Ca2AlSi [P21/m] was studied in r2SCAN meta-GGA, where its average volume per atom equals 26 A^3/atom.

LiGa(NH2)4 [P21, no. 4] was studied in r2SCAN and r2SCAN+rVV10 (remark: signs depend on the cell's orientation), where its electronic EO coefficient r22^el equals -0.30 pm/V, its electronic EO coefficient r61^el equals -0.59 pm/V, its electronic EO coefficient r52^el equals -0.07 pm/V, its electronic EO coefficient r32^el equals -0.01 pm/V, its electronic EO coefficient r43^el equals -0.01 pm/V and its electronic EO coefficient r41^el equals -0.07 pm/V.

Tl3Cu2Br7 [I4/mmm, no. 139] was studied in HSE06 hybrid DFT, where its theoretical electronic band gap E_g with SOC included equals 0.00 eV.

Within r2SCAN meta-GGA, CaSc4Ir5 [P4/mmm, no. 123] is found to have an interband imaginary permittivity ε″ at 0.5 eV of 98, an interband imaginary permittivity ε″ at 0.75 eV of 80, an interband imaginary permittivity ε″ at 1 eV of 47, an interband imaginary permittivity ε″ at 1.25 eV of 29, an interband imaginary permittivity ε″ at 1.5 eV of 19 and an interband imaginary permittivity ε″ at 2 eV of 9.3.

Within GLLB-SC, MgZn2In2Se6 [P1] (+2% biaxial strain in the (100) plane, other dimensions held) is found to have a theoretical energy band gap of 2.1 eV.

Sr2Mg3Cu2 [C2/m, no. 12] was studied in r2SCAN meta-GGA, where its mean Bader atomic volume of strontium equals 22.9 Å3, its mean Bader atomic volume of magnesium equals 16.1 Å3 and its mean Bader atomic volume of copper equals 42.0 Å3.

Within r2SCAN meta-GGA, CaZn2Al5 [Immm, no. 71] is found to have a real part of the relative permittivity at 633 nm of 3.2 and an imaginary part of the dielectric function at 633 nm of 44.

Sr4OCl6 (strontium oxide chloride) [P63mc, no. 186] was studied in r2SCAN and r2SCAN+rVV10 (remark: signs depend on the cell's orientation), where its electro-optical coefficient r51 equals -0.41 pm/V, its electro-optical coefficient r33 equals -0.31 pm/V and its electro-optical coefficient r13 equals -0.17 pm/V.

ZrTi2Cu [P4/mmm, no. 123] was studied in r2SCAN meta-GGA, where its real part of the relative permittivity at 633 nm equals -3.6 and its imaginary part of the dielectric function at 633 nm equals 21.

Within r2SCAN meta-GGA, Ti2MoAl3 [Cmmm] is found to have an interband imaginary permittivity ε″ at 0.5 eV of 57, an interband imaginary permittivity ε″ at 0.75 eV of 44, an interband imaginary permittivity ε″ at 1 eV of 36, an interband imaginary permittivity ε″ at 1.25 eV of 28, an interband imaginary permittivity ε″ at 1.5 eV of 24 and an interband imaginary permittivity ε″ at 2 eV of 20.

Within r2SCAN meta-GGA, Ba3Ag2Zn [P4/mmm, no. 123] is found to have a Drude plasma frequency of 3.70 eV, an RMS Fermi velocity of 4.42 ×10⁵ m/s, a λ × ρ_0 of 17.1 ×10⁻¹⁶ Ω m², a smallest principal plasma frequency of 3.56 eV, a maximum plasma frequency of 3.77 eV and a figure of merit ρλ along the optimal transport axis of 15.3 ×10⁻¹⁶ Ω m².

ZnAl4As4Te [R3m, no. 160] was studied in SG4, where its frequency of the lowest Γ-point optical mode (negative values denote imaginary frequencies) equals 36.29 cm-1.

Within r2SCAN meta-GGA, Pt7AlSn2 [I4/mmm, no. 139] is found to have a number of electrons in occupied 5p states per Sn atom of 2.6 and an occupied Sn 5p band centre relative to E_F of -4.06 eV.

Within r2SCAN with spin–orbit coupling, holes in SrInTaO5 [C2/c, no. 15] is found to have a peak thermoelectric power factor per relaxation time at 300 K of 13 ×10¹⁰ W/(m K² s), a peak thermoelectric power factor per relaxation time at 600 K of 21 ×10¹⁰ W/(m K² s) and a peak thermoelectric power factor per relaxation time at 900 K of 24 ×10¹⁰ W/(m K² s).

CaFe2Ni3 [P6/mmm, no. 191] was studied in r2SCAN meta-GGA, where its elastic shear modulus equals 73.0 GPa, its elastic modulus equals 184 GPa, its negative ratio of transverse to axial strain equals 0.26, its ρ equals 6.39 g/cc, its inverse volume compressibility equals 126 GPa and its universal anisotropy index A^U equals 0.10.

Within r2SCAN meta-GGA, the CeNiAl4 (010) surface [Cmcm, no. 63] (outermost layer 2 Al, subsurface Al) is found to have a WF of 4.2 eV.